First-principles data

According to r2SCAN, CaCuMg₆O₈ in P4/mmm, #123 has a magnetic moment of 0.1 Bohr magnetons per atom.
According to r2SCAN+rVV10, SbTeBr in P3m1, #156 has a magnetic moment of 0.0 Bohr magnetons per atom.
At the rVV10 level, C14 Laves phase HfMn₂ shows a magnetic moment of 0.4 Bohr magnetons per atom.
According to r2SCAN, YZrPb in P4/nmm (remark: the magnetic order is undecided) has a magnetic moment of 0.0 Bohr magnetons per atom.
At the r2SCAN+U level, CaMn(PO₄)₂ in C2/m, #12 shows a magnetic moment of 0.0 Bohr magnetons per atom.
According to HSE06, PdNiF₆ in R-3, #148 (spins parallel) has a magnetic moment of 0.2 Bohr magnetons per atom. In the lab, PdNiF6 (LiSbF6 type, R-3) shows a saturation moment per atom of 0.177 μB (4.2 K, magnetization vs 1/H).
According to PBE0, Ba₃La₈EuF₃₂ in P1, #1 (remark: the magnetic order is undecided) has a magnetic moment of 0.2 Bohr magnetons per atom.
According to r2SCAN, Sc₄Ni₂In₃Si in Pmm2, #25 has a magnetic moment of 0.0 Bohr magnetons per atom.
According to r2SCAN+D3, ZrOTe in P4/nmm, #129 has a magnetic moment of 0.0 Bohr magnetons per atom.
According to PBEsol, IrCo2 in P-6m2 (remark: not the ground state) has a magnetic moment of 1.1 Bohr magnetons per atom.
At the r2SCAN level, Ta₂VSi₂ in P4/mbm, #127 shows a magnetic moment of 0.2 Bohr magnetons per atom.
At the PBEsol+U level, LuGdO4 in Cm shows a magnetic moment of 1.2 Bohr magnetons per atom.